* K2AuAlI6 (P4/mmm): WC volume of the conventional unit cell (Z = 1) 374.4 Å³, volume per atom 37.44 Å³
* SrPd2PAs (P4mm): SevenNet-l3i5 (machine-learned potential) volume of the conventional unit cell 96.67 Å³, number of formula units Z 1